We ran r2SCAN on a neutral Sc vacancy in ScPdZn (Cmcm) (Sc-rich) and found that its E_f (unrelaxed) is 3.21 eV. We ran r²SCAN shifted to the HSE06 gap on K3AuO2 (P42/mnm) and found that its index of refraction at 589 nm for light polarized perpendicular to the c-axis is 1.90 and its refractive index at 589 nm for light polarized along c is 1.82. When InGa₅BAs₇ (No. 160) is calculated with PBEsol, the bulk modulus B is 71 GPa. We ran r²SCAN+rVV10 with HSE06 band edges on Ag vacancy in SrLaAgSe2S (Cmcm) and found that its (1+/0) CTL above the VBM is 0.40 eV, its (1+/0) CTL below the CBM is 1.91 eV, its (0/1-) CTL above the VBM is 0.51 eV and its (0/1-) CTL below the CBM is 1.80 eV. When ZnNiCr4S8 (F-43m) is calculated with r2SCAN, the magnitude of CQ(Ni) is 26.0 MHz, the highest pure quadrupole resonance frequency of nickel is 13.0 MHz, the main component Vzz of the EFG tensor at Cr is -0.96 ×10²¹ V/m², the EFG asymmetry parameter η at the Cr site is 0.00, the magnitude of CQ(Cr) is 3.48 MHz and the highest pure quadrupole resonance frequency of chromium is 1.74 MHz. When Mg₂VO₄ (magnesium vanadium oxide) (No. 141) is calculated with r²SCAN+U, the mean Mg on-site force constant is 184 N/m, the mean V on-site force constant is 458 N/m and the mean O on-site force constant is 218 N/m. When InTi₂Cl₈ (indium titanium chloride) (No. 12) is calculated with r²SCAN+U+rVV10, the effective mass mn* for electrons 23° away from the c axis is 7.5 m₀. When Ca₃Pt₆SiB₂ (No. 166) is calculated with r2SCAN, the (ρλ)_max (worst transport axis) is 22.3 ×10⁻¹⁶ Ω m². When Cs₂TlH₃F₆ (No. 12) is calculated with HSE06 (remark: doubtful), the electron effective mass is 1.94 m₀. When CsBaUSe₄ (cesium barium uranium selenide) (No. 63) is calculated with r²SCAN+rVV10, the magnetic moment is 0.00 μB/atom. When C₁₀H₈Cl₂Cu₂N₂ (No. 14) is calculated with r²SCAN+rVV10, the N 2p electron count per atom (filled states) is 3.2, the occupied N 2p band centre relative to the VBM is -5.91 eV, the H 1s electron count per atom (filled states) is 0.6, the occupied H 1s band centre relative to the VBM is -7.27 eV, the Cu 3d electron count per atom (filled states) is 9.8 and the occupied Cu 3d band centre relative to the VBM is -1.04 eV. When HgIn₄As₄Se (No. 160) is calculated with r²SCAN+rVV10, the Hg 5d electron count per atom (filled states) is 9.9, the mercury 5d band centre (filled states only, Fermi level at zero) is -6.79 eV, the In 5s electron count per atom (filled states) is 1.0, the indium 5s band centre (filled states only, Fermi level at zero) is -5.96 eV, the In 5p electron count per atom (filled states) is 1.7 and the As 4s electron count per atom (filled states) is 1.5.